First-principles data

When La3CuAl3Sn2 (P-62m) is calculated with r²SCAN, the plasma frequency ωp is 2.94 eV, the rms Fermi velocity ⟨v_F²⟩^(1/2) is 4.29 ×10⁵ m/s, the electrical resistivity times electron MFP is 25.1 ×10⁻¹⁶ Ω m², the minimum plasma energy ħω_p is 2.61 eV, the maximum plasma frequency is 3.10 eV and the product of resistivity and electron mean free path along the most favourable axis is 22.7 ×10⁻¹⁶ Ω m². We ran r²SCAN on Tb3Co3Ga intermetallic (No. 63) and found that its plasma frequency ωp is 2.69 eV, its rms Fermi velocity ⟨v_F²⟩^(1/2) is 3.13 ×10⁵ m/s, its electrical resistivity times electron MFP is 23.4 ×10⁻¹⁶ Ω m², its minimum plasma energy ħω_p is 2.01 eV, its maximum plasma frequency is 3.33 eV and its product of resistivity and electron mean free path along the most favourable axis is 15.7 ×10⁻¹⁶ Ω m². We ran r²SCAN on Mg3Ni2Cu intermetallic (No. 65) and found that its plasma frequency ωp is 6.06 eV, its rms Fermi velocity ⟨v_F²⟩^(1/2) is 6.69 ×10⁵ m/s, its electrical resistivity times electron MFP is 9.60 ×10⁻¹⁶ Ω m², its minimum plasma energy ħω_p is 4.88 eV, its maximum plasma frequency is 6.67 eV and its product of resistivity and electron mean free path along the most favourable axis is 8.17 ×10⁻¹⁶ Ω m². When La3Au2N (Cmcm) is calculated with r²SCAN, the plasma frequency ωp is 2.56 eV, the rms Fermi velocity ⟨v_F²⟩^(1/2) is 3.30 ×10⁵ m/s, the electrical resistivity times electron MFP is 26.3 ×10⁻¹⁶ Ω m², the minimum plasma energy ħω_p is 1.48 eV, the maximum plasma frequency is 3.00 eV and the product of resistivity and electron mean free path along the most favourable axis is 20.0 ×10⁻¹⁶ Ω m². When ScNb5 (Cmmm) is calculated with r²SCAN, the plasma frequency ωp is 5.02 eV, the rms Fermi velocity ⟨v_F²⟩^(1/2) is 3.56 ×10⁵ m/s, the electrical resistivity times electron MFP is 7.59 ×10⁻¹⁶ Ω m², the minimum plasma energy ħω_p is 3.94 eV, the maximum plasma frequency is 5.60 eV and the product of resistivity and electron mean free path along the most favourable axis is 6.29 ×10⁻¹⁶ Ω m². We ran r²SCAN on FeRhPd2Pt2 (Pmc21) and found that its plasma frequency ωp is 4.31 eV, its rms Fermi velocity ⟨v_F²⟩^(1/2) is 3.58 ×10⁵ m/s, its electrical resistivity times electron MFP is 11.3 ×10⁻¹⁶ Ω m², its minimum plasma energy ħω_p is 3.82 eV, its maximum plasma frequency is 4.78 eV and its product of resistivity and electron mean free path along the most favourable axis is 9.13 ×10⁻¹⁶ Ω m². We ran r²SCAN on Sc2Zr2Ag intermetallic (No. 139) and found that its plasma frequency ωp is 3.58 eV, its rms Fermi velocity ⟨v_F²⟩^(1/2) is 2.76 ×10⁵ m/s, its electrical resistivity times electron MFP is 12.0 ×10⁻¹⁶ Ω m², its minimum plasma energy ħω_p is 3.00 eV, its maximum plasma frequency is 3.83 eV and its product of resistivity and electron mean free path along the most favourable axis is 10.6 ×10⁻¹⁶ Ω m². When the titanium tantalum aluminum carbide TiTaAlC (No. 186) is calculated with r²SCAN, the plasma frequency ωp is 3.82 eV, the rms Fermi velocity ⟨v_F²⟩^(1/2) is 5.08 ×10⁵ m/s, the electrical resistivity times electron MFP is 17.9 ×10⁻¹⁶ Ω m², the minimum plasma energy ħω_p is 3.69 eV, the maximum plasma frequency is 3.89 eV and the product of resistivity and electron mean free path along the most favourable axis is 16.6 ×10⁻¹⁶ Ω m². When Y4IrIn3 (P4/mmm) is calculated with r²SCAN, the plasma frequency ωp is 3.77 eV, the rms Fermi velocity ⟨v_F²⟩^(1/2) is 5.43 ×10⁵ m/s, the electrical resistivity times electron MFP is 20.3 ×10⁻¹⁶ Ω m², the minimum plasma energy ħω_p is 2.60 eV, the maximum plasma frequency is 4.23 eV and the product of resistivity and electron mean free path along the most favourable axis is 16.4 ×10⁻¹⁶ Ω m². When the calcium nickel silicide Ca2NiSi3 (No. 69) is calculated with r²SCAN, the plasma frequency ωp is 3.28 eV, the rms Fermi velocity ⟨v_F²⟩^(1/2) is 4.69 ×10⁵ m/s, the electrical resistivity times electron MFP is 22.5 ×10⁻¹⁶ Ω m², the minimum plasma energy ħω_p is 2.16 eV, the maximum plasma frequency is 3.93 eV and the product of resistivity and electron mean free path along the most favourable axis is 16.2 ×10⁻¹⁶ Ω m². When CaCo2CP (No. 63) is calculated with r²SCAN, the plasma frequency ωp is 3.57 eV, the rms Fermi velocity ⟨v_F²⟩^(1/2) is 4.37 ×10⁵ m/s, the electrical resistivity times electron MFP is 17.5 ×10⁻¹⁶ Ω m², the minimum plasma energy ħω_p is 2.84 eV, the maximum plasma frequency is 4.08 eV and the product of resistivity and electron mean free path along the most favourable axis is 14.1 ×10⁻¹⁶ Ω m². We ran r2SCAN+rVV10 on Hg2HfCl5 (P-1) and found that its plasma frequency ωp is 2.43 eV, its rms Fermi velocity ⟨v_F²⟩^(1/2) is 10.1 ×10⁵ m/s, its electrical resistivity times electron MFP is 84.3 ×10⁻¹⁶ Ω m², its minimum plasma energy ħω_p is 0.15 eV, its maximum plasma frequency is 4.17 eV and its product of resistivity and electron mean free path along the most favourable axis is 28.7 ×10⁻¹⁶ Ω m². We ran r²SCAN on the nickel gold selenide Ni2AuSe4 (No. 2) and found that its plasma frequency ωp is 2.68 eV, its rms Fermi velocity ⟨v_F²⟩^(1/2) is 3.18 ×10⁵ m/s, its electrical resistivity times electron MFP is 23.3 ×10⁻¹⁶ Ω m², its minimum plasma energy ħω_p is 1.91 eV, its maximum plasma frequency is 3.51 eV and its product of resistivity and electron mean free path along the most favourable axis is 14.1 ×10⁻¹⁶ Ω m². We ran r²SCAN on NbCr2Si6 (C222) and found that its plasma frequency ωp is 1.10 eV, its rms Fermi velocity ⟨v_F²⟩^(1/2) is 2.24 ×10⁵ m/s, its electrical resistivity times electron MFP is 102 ×10⁻¹⁶ Ω m², its minimum plasma energy ħω_p is 0.58 eV, its maximum plasma frequency is 1.61 eV and its product of resistivity and electron mean free path along the most favourable axis is 53.9 ×10⁻¹⁶ Ω m². We ran r²SCAN on La3IrIn (P21/m) and found that its plasma frequency ωp is 2.34 eV, its rms Fermi velocity ⟨v_F²⟩^(1/2) is 2.85 ×10⁵ m/s, its electrical resistivity times electron MFP is 27.6 ×10⁻¹⁶ Ω m², its minimum plasma energy ħω_p is 2.02 eV, its maximum plasma frequency is 2.84 eV and its product of resistivity and electron mean free path along the most favourable axis is 19.5 ×10⁻¹⁶ Ω m². We ran r²SCAN on LaAuAl4 (Cmcm) and found that its plasma frequency ωp is 3.99 eV, its rms Fermi velocity ⟨v_F²⟩^(1/2) is 7.00 ×10⁵ m/s, its electrical resistivity times electron MFP is 23.6 ×10⁻¹⁶ Ω m², its minimum plasma energy ħω_p is 3.68 eV, its maximum plasma frequency is 4.19 eV and its product of resistivity and electron mean free path along the most favourable axis is 21.9 ×10⁻¹⁶ Ω m². When the potassium yttrium manganese telluride K4Y3MnTe8 (No. 166) is calculated with r2SCAN+rVV10, the plasma frequency ωp is 0.76 eV, the rms Fermi velocity ⟨v_F²⟩^(1/2) is 1.91 ×10⁵ m/s, the electrical resistivity times electron MFP is 176 ×10⁻¹⁶ Ω m², the minimum plasma energy ħω_p is 0.27 eV, the maximum plasma frequency is 0.91 eV and the product of resistivity and electron mean free path along the most favourable axis is 124 ×10⁻¹⁶ Ω m². We ran r²SCAN on TiCoNiSn (F-43m) and found that its plasma frequency ωp is 1.66 eV, its rms Fermi velocity ⟨v_F²⟩^(1/2) is 1.77 ×10⁵ m/s and its electrical resistivity times electron MFP is 36.9 ×10⁻¹⁶ Ω m². We ran r²SCAN on MnRh4Sn2 intermetallic (No. 166) and found that its plasma frequency ωp is 3.95 eV, its rms Fermi velocity ⟨v_F²⟩^(1/2) is 5.37 ×10⁵ m/s, its electrical resistivity times electron MFP is 17.8 ×10⁻¹⁶ Ω m², its minimum plasma energy ħω_p is 2.62 eV, its maximum plasma frequency is 4.47 eV and its product of resistivity and electron mean free path along the most favourable axis is 14.3 ×10⁻¹⁶ Ω m². When NbCoIr intermetallic (No. 194) is calculated with r²SCAN, the plasma frequency ωp is 3.20 eV, the rms Fermi velocity ⟨v_F²⟩^(1/2) is 3.29 ×10⁵ m/s, the electrical resistivity times electron MFP is 18.8 ×10⁻¹⁶ Ω m², the minimum plasma energy ħω_p is 2.69 eV, the maximum plasma frequency is 4.04 eV and the product of resistivity and electron mean free path along the most favourable axis is 11.9 ×10⁻¹⁶ Ω m². When Y3Mg2RhIr2Zn (No. 38) is calculated with r²SCAN, the plasma frequency ωp is 3.44 eV, the rms Fermi velocity ⟨v_F²⟩^(1/2) is 4.34 ×10⁵ m/s, the electrical resistivity times electron MFP is 19.7 ×10⁻¹⁶ Ω m², the minimum plasma energy ħω_p is 3.16 eV, the maximum plasma frequency is 3.60 eV and the product of resistivity and electron mean free path along the most favourable axis is 16.9 ×10⁻¹⁶ Ω m². We ran r²SCAN on BaIr2Si2 (Fddd) and found that its plasma frequency ωp is 2.80 eV, its rms Fermi velocity ⟨v_F²⟩^(1/2) is 3.35 ×10⁵ m/s, its electrical resistivity times electron MFP is 25.5 ×10⁻¹⁶ Ω m², its minimum plasma energy ħω_p is 2.70 eV, its maximum plasma frequency is 2.90 eV and its product of resistivity and electron mean free path along the most favourable axis is 20.0 ×10⁻¹⁶ Ω m². When Ag2Te2S (No. 12) is calculated with r2SCAN+rVV10, the plasma frequency ωp is 3.20 eV, the rms Fermi velocity ⟨v_F²⟩^(1/2) is 5.28 ×10⁵ m/s, the electrical resistivity times electron MFP is 26.5 ×10⁻¹⁶ Ω m², the minimum plasma energy ħω_p is 2.60 eV, the maximum plasma frequency is 3.82 eV and the product of resistivity and electron mean free path along the most favourable axis is 20.5 ×10⁻¹⁶ Ω m². We ran r²SCAN on TiFeNi14 (P4/mmm) and found that its plasma frequency ωp is 3.75 eV, its rms Fermi velocity ⟨v_F²⟩^(1/2) is 2.28 ×10⁵ m/s, its electrical resistivity times electron MFP is 11.0 ×10⁻¹⁶ Ω m², its minimum plasma energy ħω_p is 3.10 eV, its maximum plasma frequency is 4.04 eV and its product of resistivity and electron mean free path along the most favourable axis is 10.1 ×10⁻¹⁶ Ω m².